Simulation summary

Task: estimate the r²SCAN+U result for FeSbO2F2 (space group C2/c).
Answer: site magnetic moment (max.) 4.03 Bohr magnetons, saturation magnetization 0.00 T and energy of the lowest non-ferromagnetic order relative to the ferromagnetic state -72 meV per magnetic atom

Task: estimate the r2SCAN meta-GGA result for BaMnSbSe4 (space group P4/nbm).
Answer: site magnetic moment (max.) 4.19 Bohr magnetons and energy of the lowest non-ferromagnetic order relative to the ferromagnetic state -40.4 meV per magnetic atom

Q: What does r²SCAN+U give for V4Mo2O13 (space group #1) (remark: the magnetic order is undecided)?
A: The site magnetic moment (max.) is 1.42 Bohr magnetons, the saturation magnetization is 0.30 T and the energy of the lowest non-ferromagnetic order relative to the ferromagnetic state is 1 meV per magnetic atom.

Task: estimate the r2SCAN meta-GGA result for CaMnBeP2 (space group #129).
Answer: site magnetic moment (max.) 3.41 Bohr magnetons, saturation magnetization 0.00 T and energy of the lowest non-ferromagnetic order relative to the ferromagnetic state -270 meV per magnetic atom

Task: estimate the r2SCAN meta-GGA result for Ag2MnGeSe4 (space group I-4).
Answer: site magnetic moment (max.) 4.26 Bohr magnetons, saturation magnetization 0.00 T and energy of the lowest non-ferromagnetic order relative to the ferromagnetic state -10 meV per magnetic atom

Q: What does HSE06 hybrid DFT give for CuMg3O4 (space group Pm-3m)?
A: The site magnetic moment (max.) is 0.75 Bohr magnetons, the saturation magnetization is 0.00 T and the energy of the lowest non-ferromagnetic order relative to the ferromagnetic state is -90 meV per magnetic atom.

Task: estimate the r2SCAN meta-GGA result for LiEu3O4 (space group #62).
Answer: site magnetic moment (max.) 6.54 Bohr magnetons, saturation magnetization 2.05 T, magnitude of the spin polarisation P at the Fermi energy 100 % and energy of the lowest non-ferromagnetic order relative to the ferromagnetic state 10 meV per magnetic atom

Task: estimate the r2SCAN meta-GGA result for YFeAl5 (space group P4/mmm).
Answer: site magnetic moment (max.) 1.73 Bohr magnetons, saturation magnetization 0.00 T and magnitude of the spin polarisation P at the Fermi energy 0.00 %

Task: estimate the r2SCAN meta-GGA result for ScRu4Ga3 (space group #229) (remark: the magnetic order is undecided).
Answer: site magnetic moment (max.) 0.23 Bohr magnetons, saturation magnetization 0.09 T, magnitude of the spin polarisation P at the Fermi energy 18 % and energy of the lowest non-ferromagnetic order relative to the ferromagnetic state 2 meV per magnetic atom

Q: What does r2SCAN meta-GGA give for Ba4La4Cu4Ti4O23 (space group #123)?
A: The site magnetic moment (max.) is 0.54 Bohr magnetons, the saturation magnetization is 0.00 T, the magnitude of the spin polarisation P at the Fermi energy is 0.00 % and the energy of the lowest non-ferromagnetic order relative to the ferromagnetic state is -36.7 meV per magnetic atom.

Q: What does HSE06 hybrid DFT give for Al6TaV3O16 (space group #1) (remark: the magnetic order is undecided)?
A: The site magnetic moment (max.) is 1.50 Bohr magnetons, the saturation magnetization is 0.08 T and the energy of the lowest non-ferromagnetic order relative to the ferromagnetic state is -4 meV per magnetic atom.

Task: estimate the r²SCAN+rVV10 result for ScMn3P3 (space group #162).
Answer: site magnetic moment (max.) 3.68 Bohr magnetons, saturation magnetization 0.00 T and energy of the lowest non-ferromagnetic order relative to the ferromagnetic state -296 meV per magnetic atom

Q: What does r2SCAN meta-GGA give for Mg2Cr3N5 (space group #36)?
A: The site magnetic moment (max.) is 2.07 Bohr magnetons, the saturation magnetization is 0.71 T, the magnitude of the spin polarisation P at the Fermi energy is 100 % and the energy of the lowest non-ferromagnetic order relative to the ferromagnetic state is 52 meV per magnetic atom.

Q: What does r²SCAN+rVV10 give for MnCd15Sn16As24P8 (space group #1)?
A: The site magnetic moment (max.) is 4.10 Bohr magnetons, the saturation magnetization is 0.00 T and the energy of the lowest non-ferromagnetic order relative to the ferromagnetic state is -1 meV per magnetic atom.

Task: estimate the r2SCAN meta-GGA result for Sc6Ni16Si7 (space group #225) (remark: the magnetic order is undecided).
Answer: site magnetic moment (max.) 0.04 Bohr magnetons, saturation magnetization 0.03 T, magnitude of the spin polarisation P at the Fermi energy 3 % and energy of the lowest non-ferromagnetic order relative to the ferromagnetic state 3 meV per magnetic atom

Task: estimate the r2SCAN meta-GGA result for Gd2RuO5 (space group #12) (remark: the magnetic order is undecided).
Answer: site magnetic moment (max.) 6.86 Bohr magnetons, saturation magnetization 0.00 T and energy of the lowest non-ferromagnetic order relative to the ferromagnetic state -6 meV per magnetic atom